With r2SCAN with HSE06 band edges, we obtain for the ZrO2/crystalline Pt3Al interface, with 7 O/nm² at the interface (remark: a learned potential made the glass; doubtful) a Schottky barrier height for holes of 2.207 eV.
Calculations on the Al2O3/W3In interface with r2SCAN with HSE06 band edges (remark: a learned potential made the glass; doubtful) yield a Schottky barrier height for holes of 4.235 eV.
Calculations on the HfSiO4/AlSr interface with r2SCAN with HSE06 band edges (remark: a learned potential made the glass; doubtful) yield a Schottky barrier height for holes of 5.10 eV.
Calculations on AuZn(100)/PbS(100) with r2SCAN+rVV10 with HSE06 band edges (remark: this method failed a lab check: a barrier's change between two metals on one substrate) yield a Schottky barrier height for holes of 0.624 eV.
With r2SCAN with HSE06 band edges, we obtain for the ZrO2/largely disordered OsZr interface, with 7 O/nm² at the interface (remark: a learned potential made the glass; doubtful) a Schottky barrier height for holes of 4.139 eV.
Calculations on the HfO2/crystalline Hf3VC4 interface, with 7 O/nm² at the interface with r2SCAN with HSE06 band edges (remark: a learned potential made the glass; doubtful) yield a Schottky barrier height for holes of 4.142 eV.
With r2SCAN with HSE06 band edges, we obtain for crystalline TiWC2 on amorphous HfO2 with 7 O/nm² between them (remark: a learned potential made the glass; doubtful) a Schottky barrier height for holes of 3.946 eV.
Calculations on amorphous Ta1O2.14N0.24 on GaN with r2SCAN with hybrid band edges (remark: a learned potential made the glass) yield a band offset VBM(GaN) − VBM(Ta1O2.14N0.24) of 0.538 eV.
Calculations on the HfO2/largely disordered AuCa interface with r2SCAN with HSE06 band edges (remark: a learned potential made the glass; doubtful) yield a Schottky barrier height for holes of 4.665 eV.
Calculations on the HfO2/crystalline MoScN2 interface, with 2 O/nm² at the interface with r2SCAN with HSE06 band edges (remark: a learned potential made the glass; doubtful) yield a Schottky barrier height for holes of 3.177 eV.
Calculations on the HfO2/CaPb interface with r2SCAN with HSE06 band edges (remark: a learned potential made the glass; doubtful) yield a Schottky barrier height for holes of 4.57 eV.
With r2SCAN with hybrid band edges, we obtain for amorphous Hf0.7Si0.3O1.71N0.19 on 4H-SiC (remark: a learned potential made the glass) a band offset VBM(4H-SiC) − VBM(Hf0.7Si0.3O1.71N0.19) of 1.77 eV.
Calculations on the HfO2/crystalline Hf3TaC4 interface, with 2 O/nm² at the interface with r2SCAN with HSE06 band edges (remark: a learned potential made the glass; doubtful) yield a Schottky barrier height for holes of 3.024 eV.
With r2SCAN with hybrid band edges, we obtain for Sc0.8B0.2O1.5 on 4H-SiC (remark: a learned potential made the glass) a band offset VBM(4H-SiC) − VBM(Sc0.8B0.2O1.5) of 2.213 eV.
With r2SCAN with hybrid band edges, we obtain for Ca0.6Ta0.4O1.6 on GaN (remark: a learned potential made the glass) a band offset VBM(GaN) − VBM(Ca0.6Ta0.4O1.6) of 1.491 eV.
With r2SCAN with hybrid band edges, we obtain for Al0.5Hf0.5O1.07N0.46 on 4H-SiC (remark: a learned potential made the glass) a band offset VBM(4H-SiC) − VBM(Al0.5Hf0.5O1.07N0.46) of 0.986 eV.
With r2SCAN with HSE06 band edges, we obtain for NbRu on amorphous Al2O3 (remark: a learned potential made the glass; doubtful) a Schottky barrier height for holes of 4.277 eV.
With r2SCAN with HSE06 band edges, we obtain for the ZrO2/crystalline MoTiN2 interface, with 2 O/nm² at the interface (remark: a learned potential made the glass; doubtful) a Schottky barrier height for holes of 3.778 eV.
With r2SCAN with HSE06 band edges, we obtain for the HfO2/Mo3Hf interface (remark: a learned potential made the glass; doubtful) a Schottky barrier height for holes of 4.17 eV.
With r2SCAN with HSE06 band edges, we obtain for the Al2O3/crystalline TaVN2 interface, with 4.5 O/nm² at the interface (remark: a learned potential made the glass; doubtful) a Schottky barrier height for holes of 2.967 eV.
Calculations on Nb4O5(201)/TlInS2(0001) with r2SCAN+rVV10 with HSE06 band edges (remark: this method failed a lab check: a barrier's change between two metals on one substrate) yield a Schottky barrier height for holes of 0.96 eV.
With r2SCAN with hybrid band edges, we obtain for Zr0.6Al0.4O1.8 on 4H-SiC (remark: a learned potential made the glass) a band offset VBM(4H-SiC) − VBM(Zr0.6Al0.4O1.8) of 2.44 eV.
With r2SCAN+rVV10 with HSE06 band edges, we obtain for MoN(10-10)/BiOF(001) (remark: this method failed a lab check: a barrier's change between two metals on one substrate) a Schottky barrier height for holes of 3.96 eV.
With r2SCAN with HSE06 band edges, we obtain for the HfO2/Y3In interface (remark: a learned potential made the glass; doubtful) a Schottky barrier height for holes of 4.61 eV.
Calculations on the HfO2/largely disordered SrZr interface, with 7 O/nm² at the interface with r2SCAN with HSE06 band edges (remark: a learned potential made the glass; doubtful) yield a Schottky barrier height for holes of 4.714 eV.
Calculations on the interface between Zr2Co and α-Ga2O3(0001) with r2SCAN with HSE06 band edges (remark: this method failed its lab check) yield a Schottky barrier height for holes of 4.39 eV.
Calculations on the Al2O3/crystalline Ir3Ta interface with r2SCAN with HSE06 band edges (remark: a learned potential made the glass; doubtful) yield a Schottky barrier height for holes of 3.804 eV.
Calculations on Hf3Ta on amorphous Al2O3 with r2SCAN with HSE06 band edges (remark: a learned potential made the glass; doubtful) yield a Schottky barrier height for holes of 4.783 eV.
Calculations on largely disordered NiTa on amorphous HfO2 with 7 O/nm² between them with r2SCAN with HSE06 band edges (remark: a learned potential made the glass; doubtful) yield a Schottky barrier height for holes of 3.896 eV.
With r2SCAN with HSE06 band edges, we obtain for BaNi on amorphous SiO2 (remark: a learned potential made the glass; doubtful) a Schottky barrier height for holes of 6.441 eV.
With r2SCAN with hybrid band edges, we obtain for Hf0.6Nb0.4O1.6N0.4 on GaN (remark: a learned potential made the glass) a band offset VBM(GaN) − VBM(Hf0.6Nb0.4O1.6N0.4) of 0.046 eV.
With r2SCAN+rVV10 with HSE06 band edges, we obtain for TiAl(001)/BiInO3(100) (remark: this method failed a lab check: a barrier's change between two metals on one substrate) a Schottky barrier height for holes of 1.90 eV.